We ran r²SCAN+rVV10 on a-Al<sub>0.93</sub>Hf<sub>0.07</sub>O<sub>1.535</sub> (remark: a learned potential made the glass) and found that its S<sub>vib</sub> at T = 300 K is 1.62 k_B per atom and its zero-point energy per atom is 89.3 meV atom⁻¹.
When Ca2Ga7Al (P-4m2) is calculated with DFT (r2SCAN), the energy above the convex hull is 6 meV atom⁻¹, the E<sub>coh</sub> per atom is 3.18 eV atom⁻¹, the total density of states (TDOS) at E<sub>F</sub> is 0.20 per eV per atom, the γ<sub>band</sub> is 4.8 mJ/(mol K²) and the crystallographic density D<sub>x</sub> is 4.99 g/cm3.
When orthorhombic V<sub>2</sub>MoCr<sub>3</sub> (Cmmm) is calculated with DFT (r2SCAN), the energy above the convex hull is 99 meV atom⁻¹, the E<sub>coh</sub> per atom is 4.19 eV atom⁻¹, the total density of states (TDOS) at E<sub>F</sub> is 0.71 per eV per atom, the γ<sub>band</sub> is 10.08 mJ/(mol K²) and the crystallographic density D<sub>x</sub> is 7.50 g/cm3.
We ran DFT (r2SCAN) on Ag2Au3F6 (R-3c) and found that its energy above the convex hull is 82 meV atom⁻¹, its E<sub>coh</sub> per atom is 2.93 eV atom⁻¹, its total density of states (TDOS) at E<sub>F</sub> is 0.41 per eV per atom, its γ<sub>band</sub> is 10.6 mJ/(mol K²), its crystallographic density D<sub>x</sub> is 8.95 g/cm3 and its SOC-corrected formation energy is -1.002 eV atom⁻¹.